Computed values

With r2SCAN meta-GGA, we obtain for CaYNi2 (Amm2) an E above hull of 76 meV/atom, an energy of cohesion of 4.08 eV per atom, a DOS(EF) of 0.61 per eV per atom, a bare electronic specific heat coefficient γ of 5.76 mJ/(mol K²) and a ρ_calc of 4.91 g/cc.
With PBEsol+DMFT, we obtain for TiZnIn (P63/mmc) an electronic heat capacity coefficient of 4.389 mJ/(mol K²).
Calculations on Ca2Cu2Zn (C2/c) with r2SCAN meta-GGA yield an E above hull of 8 meV/atom, an energy of cohesion of 2.86 eV per atom, a DOS(EF) of 0.46 per eV per atom, a bare electronic specific heat coefficient γ of 5.45 mJ/(mol K²) and a ρ_calc of 4.39 g/cc.
With r2SCAN meta-GGA, we obtain for Gd3CO2 (Immm) an E above hull of 0.0 meV/atom, an energy of cohesion of 6.50 eV per atom, a DOS(EF) of 0.19 per eV per atom, a bare electronic specific heat coefficient γ of 2.64 mJ/(mol K²) and a ρ_calc of 9.26 g/cc.
Calculations on Rb3Cu2HgCl9 (P-3m1) with r2SCAN+rVV10 yield an E above hull of 28 meV/atom, an energy of cohesion of 2.98 eV per atom, a DOS(EF) of 0.15 per eV per atom, a bare electronic specific heat coefficient γ of 5.2 mJ/(mol K²), a ρ_calc of 4.11 g/cc and a spin-orbit-corrected formation energy per atom of -1.430 eV per atom.
With r2SCAN+U, we obtain for Sr3AlV2O9 (P-3m1) an E above hull of 56 meV/atom, a DOS(EF) of 0.20 per eV per atom, a bare electronic specific heat coefficient γ of 7.0 mJ/(mol K²) and a ρ_calc of 5.36 g/cc.
Calculations on LaCoTeO6 (P6322) with r2SCAN, quasi-harmonic to first order, at constant pressure, with the electrons' part, if any yield a CP (r²SCAN, T = 300 K) of 164.7 J/(mol K).
Calculations on Y2AgSn (P21/m) with r2SCAN meta-GGA yield an E above hull of 49 meV/atom, an energy of cohesion of 4.21 eV per atom, a DOS(EF) of 0.42 per eV per atom, a bare electronic specific heat coefficient γ of 4.00 mJ/(mol K²), a ρ_calc of 6.38 g/cc and a spin-orbit-corrected formation energy per atom of -0.620 eV per atom.
Calculations on bismutocolumbite (BiNbO4) with r2SCAN, harmonic, at constant volume yield a harmonic heat capacity at 298 K by r2SCAN of 117.6 J/(mol K). In experiments on BiNbO4 (phase not stated), the heat capacity is 121.3 J/(mol K) (298.15 K).
With r2SCAN meta-GGA, we obtain for defect chalcopyrite CoGa2S4 an entropy of lattice vibrations at 50 K of 16.8 J/(mol K), an entropy of lattice vibrations at 100 K of 56.7 J/(mol K), an entropy of lattice vibrations at 200 K of 133.0 J/(mol K), an entropy of lattice vibrations at 298 K of 191.1 J/(mol K), an entropy of lattice vibrations at 600 K of 305.9 J/(mol K) and an entropy of lattice vibrations at 1000 K of 393.4 J/(mol K).
Calculations on Sr2CoSbN (P4/mmm) with r2SCAN meta-GGA yield an E above hull of 71 meV/atom, an energy of cohesion of 3.90 eV per atom, a DOS(EF) of 0.62 per eV per atom, a bare electronic specific heat coefficient γ of 7.25 mJ/(mol K²), a ρ_calc of 5.31 g/cc and a spin-orbit-corrected formation energy per atom of -0.769 eV per atom.
Calculations on VNi2Pt5 (Pbam) with r2SCAN meta-GGA yield an E above hull of 41 meV/atom, an energy of cohesion of 5.59 eV per atom, a DOS(EF) of 0.97 per eV per atom, a bare electronic specific heat coefficient γ of 18.40 mJ/(mol K²), a ρ_calc of 17.04 g/cc and a spin-orbit-corrected formation energy per atom of -0.281 eV per atom.
With r2SCAN meta-GGA, we obtain for Th3NbN6 (Cmc21) an E above hull of 69 meV/atom, an energy of cohesion of 6.89 eV per atom, a DOS(EF) of 0.46 per eV per atom, a bare electronic specific heat coefficient γ of 10.8 mJ/(mol K²), a ρ_calc of 8.95 g/cc and a spin-orbit-corrected formation energy per atom of -1.595 eV per atom.
Calculations on Sc4IrCu2Al (R-3m) with r2SCAN meta-GGA yield an E above hull of 14 meV/atom, an energy of cohesion of 4.90 eV per atom, a DOS(EF) of 0.56 per eV per atom, a bare electronic specific heat coefficient γ of 10.56 mJ/(mol K²), a ρ_calc of 6.22 g/cc and a spin-orbit-corrected formation energy per atom of -0.567 eV per atom.
With PBEsol+DMFT, we obtain for PdPt2Te3Se3 (R3) an electronic heat capacity coefficient of 9.261 mJ/(mol K²).
With r2SCAN meta-GGA, we obtain for Hg2CdZnS4 (I-42m) a heat capacity at 50 K and constant volume of 74.4 J/(mol K), a heat capacity at 100 K and constant volume of 123.2 J/(mol K), a heat capacity at 200 K and constant volume of 171.2 J/(mol K), a heat capacity at 298 K and constant volume of 185.6 J/(mol K), a heat capacity at 600 K and constant volume of 196.0 J/(mol K) and a heat capacity at 1000 K and constant volume of 198.4 J/(mol K).
With r2SCAN meta-GGA, we obtain for Sc2Ni4Al3 (Cmce) an E above hull of 53 meV/atom, an energy of cohesion of 4.75 eV per atom, a DOS(EF) of 0.55 per eV per atom, a bare electronic specific heat coefficient γ of 11.61 mJ/(mol K²) and a ρ_calc of 5.22 g/cc.
With PBEsol+DMFT, we obtain for Fe2Al3 (P-3m1) (remark: not the ground state) an electronic heat capacity coefficient of 36.805 mJ/(mol K²).
Calculations on CaMnB4 (Pbam) with r2SCAN meta-GGA yield an E above hull of 10 meV/atom, an energy of cohesion of 5.45 eV per atom, a DOS(EF) of 0.14 per eV per atom, a bare electronic specific heat coefficient γ of 1.98 mJ/(mol K²) and a ρ_calc of 3.96 g/cc.
Calculations on Ti2TaZn (P4/mmm) with r2SCAN meta-GGA yield an E above hull of 58 meV/atom, an energy of cohesion of 4.78 eV per atom, a DOS(EF) of 1.06 per eV per atom, a bare electronic specific heat coefficient γ of 10.04 mJ/(mol K²), a ρ_calc of 8.53 g/cc and a spin-orbit-corrected formation energy per atom of -0.082 eV per atom.
Calculations on the (110) surface of RhPtNiGa (F-43m) (6.3 Å film) with PBEsol+DMFT yield an electronic heat capacity coefficient of 25.568 mJ/(mol K²).
With r2SCAN meta-GGA, we obtain for HfRuAl (Cmcm) an E above hull of 76 meV/atom, an energy of cohesion of 6.10 eV per atom, a DOS(EF) of 0.51 per eV per atom, a bare electronic specific heat coefficient γ of 3.57 mJ/(mol K²), a ρ_calc of 10.1 g/cc and a spin-orbit-corrected formation energy per atom of -0.688 eV per atom.
Calculations on Co0.66Nb0.18Ta0.16 glass with r2SCAN meta-GGA (remark: a learned potential made the glass) yield a vibrational entropy at 300 K of 3.99 k_B per atom and a zero-point vibrational energy of 32.1 meV/atom.
With r2SCAN meta-GGA, we obtain for Th2BeC2 (I4/mmm) an E above hull of 0.0 meV/atom, an energy of cohesion of 6.56 eV per atom, a DOS(EF) of 0.51 per eV per atom, a bare electronic specific heat coefficient γ of 6.00 mJ/(mol K²), a ρ_calc of 9.65 g/cc and a spin-orbit-corrected formation energy per atom of -0.388 eV per atom.
With r2SCAN meta-GGA, we obtain for Ca4Ni2Zn3 (C2/m) an E above hull of 13 meV/atom, an energy of cohesion of 2.66 eV per atom, a DOS(EF) of 0.51 per eV per atom, a bare electronic specific heat coefficient γ of 10.80 mJ/(mol K²) and a ρ_calc of 3.89 g/cc.
With r2SCAN meta-GGA, we obtain for Ca7Ga3N2 (Cmmm) an E above hull of 19 meV/atom, an energy of cohesion of 3.43 eV per atom, a DOS(EF) of 0.46 per eV per atom, a bare electronic specific heat coefficient γ of 13.1 mJ/(mol K²) and a ρ_calc of 3.11 g/cc.
Calculations on AgSn2Bi (R-3m) with r2SCAN+rVV10 yield an E above hull of 157 meV/atom, an energy of cohesion of 3.01 eV per atom, a DOS(EF) of 0.47 per eV per atom, a bare electronic specific heat coefficient γ of 4.40 mJ/(mol K²), a ρ_calc of 8.87 g/cc and a spin-orbit-corrected formation energy per atom of 0.163 eV per atom.
Calculations on MnPt15Zn4 (P4/mmm) with r2SCAN meta-GGA yield an E above hull of 0.0 meV/atom, an energy of cohesion of 5.11 eV per atom, a DOS(EF) of 0.80 per eV per atom, a bare electronic specific heat coefficient γ of 37.6 mJ/(mol K²), a ρ_calc of 18.19 g/cc and a spin-orbit-corrected formation energy per atom of -0.372 eV per atom.
Calculations on FePd3 (P63/mmc) with r2SCAN meta-GGA yield an E above hull of 10 meV/atom, an energy of cohesion of 4.39 eV per atom, a DOS(EF) of 0.45 per eV per atom, a bare electronic specific heat coefficient γ of 4.24 mJ/(mol K²) and a ρ_calc of 10.82 g/cc. Experiment gives FePd3 (Pm-3m) a Sommerfeld coefficient of 32.68 mJ/(mol K²) (atomically ordered alloy).
Calculations on LuCoI (P-3m1) with r2SCAN+rVV10 yield an E above hull of 0.0 meV/atom, an energy of cohesion of 4.50 eV per atom, a DOS(EF) of 0.16 per eV per atom, a bare electronic specific heat coefficient γ of 1.11 mJ/(mol K²), a ρ_calc of 7.92 g/cc and a spin-orbit-corrected formation energy per atom of -0.814 eV per atom.
Calculations on Sc3Zn4In2 (C2/m) with r2SCAN meta-GGA yield an E above hull of 17 meV/atom, an energy of cohesion of 2.97 eV per atom, a DOS(EF) of 0.55 per eV per atom, a bare electronic specific heat coefficient γ of 11.70 mJ/(mol K²) and a ρ_calc of 6.02 g/cc.
Calculations on Sr3Ag4In2 (C2/m) with r2SCAN meta-GGA yield an E above hull of 48 meV/atom, an energy of cohesion of 2.76 eV per atom, a DOS(EF) of 0.61 per eV per atom, a bare electronic specific heat coefficient γ of 12.96 mJ/(mol K²) and a ρ_calc of 6.18 g/cc.